DFT results

r2SCAN meta-GGA run on hexagonal CuNi₅Si₃ (P6₃/mcm) finished: volume of the unit cell = 194.6 Å³, number of formula units Z = 2
GGA-PBEsol run on tetragonal SiTiZr (I4/mmm) finished: cell volume V (Z = 4) = 204.7 Å³
r2SCAN+U run on Ni3HF5 (Pmn21) finished: unit cell volume (18 atoms) = 190.1 Å³
rev-vdW-DF2 run on monoclinic HfS₆SnV (Cm) finished: cell volume V (Z = 2) = 375.1 Å³
SOGGA11 run on CaRuAl2 (P4/mmm) finished: cell volume V = 76.32 Å³, number of formula units Z = 1
GGA-PBEsol run on ScLa2Y (I-4m2) finished: volume of the conventional unit cell (8 atoms) = 244.7 Å³
r2SCAN meta-GGA run on tetragonal Cl₄FPa (I4/m) finished: volume of the unit cell (Z = 2) = 368.3 Å³, volume per atom = 30.69 Å³
r2SCAN meta-GGA run on monoclinic As₈Au₄BaSr₅Zn₄ (C2/m) finished: conventional cell volume = 1075 Å³, number of formula units Z = 2
revPBE+D3 run on B2 GaNi (Pm3̄m) finished: volume of the unit cell = 23.58 Å³, number of formula units Z = 1, volume per atom = 11.79 Å³
r2SCAN meta-GGA run on Cd2AlGaAs2S2 (Pm) finished: unit cell volume = 191.1 Å³, number of formula units Z = 1, volume per atom = 23.89 Å³
r2SCAN meta-GGA run on orthorhombic CmCoSi (Pnma) finished: unit cell volume (12 atoms) = 203.8 Å³
r2SCAN+rVV10 run on cubic CaNiSb (F4̄3m) finished: unit cell volume (12 atoms) = 257.8 Å³
r2SCAN meta-GGA run on orthorhombic CdFr₂Te₂ (Ibam) finished: cell volume V (20 atoms) = 965.8 Å³
r2SCAN meta-GGA run on Ga2Al3N5 (I4/mmm) finished: unit cell volume = 174.5 Å³, number of formula units Z = 2
r2SCAN+rVV10 run on monoclinic Ge₂O₅W (P2₁/c) finished: cell volume V (64 atoms) = 1002 Å³, volume per atom = 15.65 Å³
HSE06 hybrid DFT run on hexagonal AlCdCu₃Mg (P6₃mc) finished: unit-cell volume (Z = 2) = 180.4 Å³
PET-OMat-S (machine-learned potential) run on orthorhombic Co₂YZn₃ (Cmmm) finished: unit cell volume (12 atoms) = 186.7 Å³
GGA-PBEsol run on cubic Ga₃Ti (Pm3̄m) finished: cell volume = 60.79 Å³, number of atoms in the cell = 4
rev-vdW-DF2 run on cubic iron(II) chromite (Fd3̄m) finished: volume of the conventional unit cell = 576.8 Å³, number of formula units Z = 8, volume per atom = 10.30 Å³
r2SCAN+U run on monoclinic O₇Si₂V₃ (C2/m) finished: cell volume V (24 atoms) = 328.8 Å³, volume per atom = 13.70 Å³
WC run on tetragonal Ge₂HfO₈Ti (I4̄) finished: unit cell volume = 237.9 Å³, number of formula units Z = 2, volume per atom = 9.911 Å³
GGA-PBEsol run on monoclinic HfO₉Pb₃Ti₂ (Cm) finished: unit cell volume (30 atoms) = 388.1 Å³, volume per atom = 12.94 Å³
PET-OMat-S (machine-learned potential) run on orthorhombic vanadium(II) selenide (Cmcm) (remark: doubtful: it relaxed to a cell whose proportions differ from the given one's by over 8%) finished: conventional cell volume = 143.5 Å³, number of atoms in the cell = 8, volume per atom = 17.93 Å³
GGA-PBEsol run on tetragonal GeRu₆Si₃W₂ (I4mm) finished: volume of the unit cell = 316.2 Å³, number of atoms in the cell = 24, volume per atom = 13.17 Å³
r2SCAN meta-GGA run on orthorhombic Cs₂H₂S (Amm2) finished: unit cell volume = 287.7 Å³, number of formula units Z = 2
MACE-MPA-0 (machine-learned potential) run on tetragonal calcium titanium oxide perovskite finished: volume of the unit cell (Z = 4) = 230.4 Å³
HSE06 hybrid DFT run on GeSi4 (I-4m2) finished: cell volume = 412.1 Å³, number of atoms in the cell = 20
r2SCAN+rVV10 run on rhombohedral RbSe₃Ta (R3m) finished: volume of the unit cell (hexagonal axes) = 1264 Å³, number of atoms in the cell = 45
r2SCAN meta-GGA run on KTi4CO4 (R-3m) finished: unit cell volume (hexagonal axes, 30 atoms) = 321.9 Å³
r2SCAN meta-GGA run on monoclinic Mg₂Si₂Zn (P2/c) finished: unit-cell volume (10 atoms) = 189.0 Å³
HSE06 hybrid DFT run on trigonal CdO₃Zn₂ (P3m1) finished: unit cell volume = 161.0 Å³, number of formula units Z = 2
GGA-PBEsol run on rhombohedral BiLi₂Rb (R3m) finished: unit cell volume (hexagonal axes, 12 atoms) = 399.2 Å³